DFT results

| compound | space group | system | theory | result |
|---|---|---|---|---|
| Li2UO4 | Pbam | temperature: 300 | DFT-r2SCAN | free path beyond which half of the heat is carried at 300 K by the Boltzmann equation in r2SCAN 29.0 nm |
| RbTa(PO4)2 | C2/c | temperature: 300 | DFT-r2SCAN | free path beyond which half of the heat is carried at 300 K by the Boltzmann equation in r2SCAN 1.4 nm |
| K2ZnTe2 | Ibam | - | r2SCAN+rVV10 | free path beyond which half of the heat is carried at 300 K by the Boltzmann equation in r2SCAN 18.4 nm; mean lattice thermal conductivity with one isotope of each element at 300 K by the Boltzmann equation in r2SCAN 1.12 W/(m K); share of the heat-carrying phonons' scattering that is by four-phonon collisions at 300 K by the Boltzmann equation in r2SCAN 10 %; lattice thermal conductivity in its best direction at 300 K by the Boltzmann equation in r2SCAN 1.62 W/(m K) |